Calculated properties

Fe2IrTcO8 [Cmm2] was studied in r2SCAN, where its unit cell volume equals 250.1 Å³, its number of formula units Z equals 2 and its volume per atom equals 10.42 Å³.
Pb3Zn3Se4Te2 [P3m1] was studied in PET-OMAD-S (machine-learned potential), where its unit cell volume (Z = 1) equals 377.3 Å³ and its volume per atom equals 31.44 Å³.
Within LDA, TlBiSe2 [R3m] is found to have a cell volume V (hexagonal axes) of 335.7 Å³ and a number of atoms in the cell of 12.
Within r2SCAN, tetragonal Pd$_{5}$PbP [P4/mmm, #123] is found to have a unit-cell volume of 112.8 Å³ and a number of atoms in the cell of 7.
Within vdW-DF-cx, Li3SbO4 [I4/mmm] is found to have a volume of the unit cell (Z = 2) of 152.4 Å³.
tetragonal RhAl$_{8}$ [I4/mmm, #139] was studied in PBEsol, where its unit cell volume (Z = 2) equals 276.7 Å³.
Within SevenNet-0 (machine-learned potential), rhombohedral Mg$_{2}$Cu$_{3}$Au [R$\bar{3}$m, #166] is found to have a unit cell volume (hexagonal axes, 18 atoms) of 281.5 Å³ and a volume per atom of 15.64 Å³.
Within SevenNet-l3i5 (machine-learned potential), cubic Ag$_{3}$BiSe$_{4}$ [P$\bar{4}$3m, #215] is found to have a unit cell volume of 235.1 Å³ and a number of formula units Z of 1.